DFT results

1. GaAl₂NAs₂ (space group Imm2): PBE conventional cell volume 224.7 Å³, number of formula units Z 2
2. cubic gallium antimonide: SCAN conventional cell volume (Z = 4) 229.0 Å³
3. LuBrI₂ (space group P2₁/m): vdW-DF-cx (remark: doubtful: it relaxed to a cell whose proportions differ from the given one's by over 8%) conventional cell volume (8 atoms) 267.4 Å³
4. Ag₂CuAsO₄ (space group P1): r²SCAN conventional cell volume 107.8 Å³, number of formula units Z 1, volume per atom 13.48 Å³
5. Zn₃SeTe₂ (space group P3m1): PET-OMAD-S+D3(BJ) (machine-learned potential) conventional cell volume (12 atoms) 302.4 Å³
6. NaNO2 (space group Imm2): PBE conventional cell volume (Z = 2) 112.6 Å³, volume per atom 14.07 Å³
7. Ca₂ZnAs₂ (space group I4/mmm): PBEsol conventional cell volume 273.2 Å³, number of formula units Z 2, volume per atom 27.32 Å³
8. LaZn₂HgSi (space group I4mm): PET-OMat-S (machine-learned potential) conventional cell volume 207.5 Å³, number of atoms in the cell 10, volume per atom 20.75 Å³
9. LiBaAgS₂ (space group P3m1): r2SCAN+rVV10 conventional cell volume 115.5 Å³, number of atoms in the cell 5
10. Ti₆AlSnC₂ (space group Fm-3m): r²SCAN conventional cell volume (Z = 4) 591.9 Å³
11. titanium dioxide (space group P4₂/nmc): r²SCAN conventional cell volume (6 atoms) 59.00 Å³
12. Zr₃Ti₃C₂N₄ (space group Cm): PBEsol conventional cell volume 260.5 Å³, number of formula units Z 2
13. BaMgSeSO₈ (space group R3): CHGNet 0.3.0 (machine-learned potential) conventional cell volume (hexagonal axes, Z = 3) 504.6 Å³
14. Zr₂P₂O (space group C2/m): HISS+SOC conventional cell volume 375.7 Å³, number of formula units Z 4
15. Zr₆BSi₂ (space group P-62m): r2SCAN+rVV10 conventional cell volume (9 atoms) 167.4 Å³, volume per atom 18.60 Å³
16. Na2CaSiS4 (space group Pc): r2SCAN+rVV10 conventional cell volume 350.1 Å³, number of atoms in the cell 16
17. sodium aluminate (space group I-42d): r²SCAN conventional cell volume 193.9 Å³, number of atoms in the cell 16
18. Hg₃Zn₃Se₂S₂Te₂ (space group Cm): HSE06 conventional cell volume (Z = 2) 647.4 Å³
19. CrAu₂ (space group Pnma): MACE-MPA-0 (machine-learned potential) (remark: not the ground state) conventional cell volume (Z = 4) 208.1 Å³, volume per atom 17.34 Å³
20. MgScAlO₄ (space group R3m): PBE conventional cell volume (hexagonal axes) 231.8 Å³, number of formula units Z 3
21. Ti₂NbCo₆Ni₃ (space group R3m): r²SCAN conventional cell volume (hexagonal axes) 411.2 Å³, number of atoms in the cell 36
22. LiCu₂Sn (space group P6₃/mmc): LDA conventional cell volume (Z = 2) 114.0 Å³, volume per atom 14.24 Å³
23. ZrCoZn (space group Cmcm): LDA conventional cell volume 173.5 Å³, number of formula units Z 4
24. Nb₃VCr₂Co₂ (space group Pmm2): PET-OMat-S (machine-learned potential) conventional cell volume (8 atoms) 112.4 Å³, volume per atom 14.05 Å³
25. Cu₂GaAlO₄ (space group C2/m): PBE+U conventional cell volume (16 atoms) 175.1 Å³
26. KBa(NH)(NH2) (space group P21/m): vdW-DF3-opt2 conventional cell volume (Z = 2) 206.9 Å³
27. KAu₄Sn₂ (space group I-4c2): r²SCAN conventional cell volume (Z = 4) 661.9 Å³
28. Pb₅GeSe₆ (space group P-62m): HSE06 conventional cell volume (Z = 1) 340.0 Å³
29. Ga₅Al₃N₅As₃ (space group Pm): PET-OMat-S (machine-learned potential) conventional cell volume (Z = 1) 252.6 Å³
30. epsilon-titanium monoxide: r2SCAN+U conventional cell volume 62.88 Å³, number of atoms in the cell 6
31. RbHgClF2 (space group P4/mmm): r²SCAN conventional cell volume 110.5 Å³, number of formula units Z 1
32. Rb₃TaS₄ (space group Pnma): HSE06 conventional cell volume (32 atoms) 1066 Å³, volume per atom 33.32 Å³